Calculated properties

1. Li$_2$GaAlGe$_2$ in P$\bar{4}$m2, No. 115: r2SCAN meta-GGA magnetic moment per formula unit 0.00 μB
2. CsLiGa$_2$Te$_2$Se$_2$ in P2$_1$/m, No. 11: r2SCAN+rVV10 magnetic moment per formula unit 0.00 μB
3. CoCu$_3$ in Cmmm, No. 65: rSCAN (remark: another spin order may be lower) magnetic moment per formula unit 1.80 μB
4. MnFe$_2$Ni$_2$ in P4/mmm, No. 123: DFT (PBEsol) (remark: doubtful: it relaxed to a cell whose proportions differ from the given one's by over 8%; another spin order may be lower) magnetic moment per formula unit 5.29 μB
5. CaB4 in P4/mbm: r2SCAN+rVV10 magnetic moment per formula unit 0.00 μB
6. BaSnGe$_3$O$_9$ in P$\bar{6}$c2, No. 188: r2SCAN meta-GGA magnetic moment per formula unit 0.00 μB
7. Co$_6$SnGeC$_2$ in P4/mmm, No. 123: PW91 (remark: another spin order may be lower) magnetic moment per formula unit 2.06 μB
8. WOSe in P3m1: r2SCAN+rVV10 magnetic moment per formula unit 0.00 μB
9. YHg in Pm$\bar{3}$m, No. 221: r2SCAN meta-GGA magnetic moment per formula unit 0.00 μB
10. Li3Cu8 in P-1: r2SCAN meta-GGA magnetic moment per formula unit 0.00 μB
11. Ba8Sr23MnO32 in Pmmm: PBE0 (remark: the magnetic order is undecided) magnetic moment per formula unit 5.00 μB
12. VCrNi$_{10}$ in C2/m, No. 12: DFT (PBEsol) (remark: another spin order may be lower) magnetic moment per formula unit 1.53 μB
13. CaCd$_2$In$_2$P$_4$ in P$\bar{3}$m1, No. 164: r2SCAN meta-GGA magnetic moment per formula unit 0.00 μB
14. RbMgCrBr6 in P312: HSE06 hybrid DFT (remark: another spin order may be lower) magnetic moment per formula unit 3.00 μB
15. Ni$_4$Rh in I4/m, No. 87: r2SCAN meta-GGA magnetic moment per formula unit 4.0 μB
16. ZrTiCo2 in Fm-3m: WC magnetic moment per formula unit 1.61 μB
17. Ba$_2$Sc$_2$Te$_5$ in Cmcm, No. 63: r2SCAN meta-GGA magnetic moment per formula unit 0.00 μB
18. Rb$_3$VTe$_4$ in I$\bar{4}$3m, No. 217: r2SCAN meta-GGA magnetic moment per formula unit 0.00 μB
19. RbNi$_2$P$_2$ in I4/mmm, No. 139: DFT (PBE) magnetic moment per formula unit 0.00 μB
20. La$_2$MgCo$_2$ in Cmmm, No. 65: DFT (PBEsol) magnetic moment per formula unit 0.00 μB
21. MgZnSi$_2$P$_4$ in I$\bar{4}$, No. 82: r2SCAN meta-GGA magnetic moment per formula unit 0.00 μB
22. Ca6NbO8 in Fm-3m: r2SCAN meta-GGA magnetic moment per formula unit 0.00 μB
23. SrCuNiF6 in C2: r2SCAN meta-GGA (remark: other calculations of this phase find no net moment) magnetic moment per formula unit 3.00 μB
24. HoMgNi$_2$As$_2$ in P6$_3$/mmc, No. 194: r2SCAN meta-GGA (remark: 4f moments left out) magnetic moment per formula unit 0.00 μB
25. Ti3AlN in Pm-3m: r2SCAN meta-GGA magnetic moment per formula unit 0.00 μB
26. zinc thiogallate in P$\bar{3}$m1, No. 164: r2SCAN meta-GGA magnetic moment per formula unit 0.00 μB
27. PrEuPd$_4$ in F$\bar{4}$3m, No. 216: r2SCAN meta-GGA (remark: 4f moments left out) magnetic moment per formula unit 7.16 μB
28. NaSbO3 in Cmcm: r2SCAN meta-GGA magnetic moment per formula unit 0.00 μB
29. V$_2$Rh$_3$Sn$_2$As in Pbam, No. 55: DFT (PBE) magnetic moment per formula unit 0.00 μB
30. ZrRuAs in P$\bar{6}$2m, No. 189: r2SCAN meta-GGA magnetic moment per formula unit 0.00 μB
31. Gd2WO6 in I-42m: r2SCAN meta-GGA (remark: another spin order may be lower) magnetic moment per formula unit 14.00 μB
32. 2H-barium manganite in P6$_3$/mmc, No. 194: DFT (PBEsol) (remark: not the ground state) magnetic moment per formula unit 2.99 μB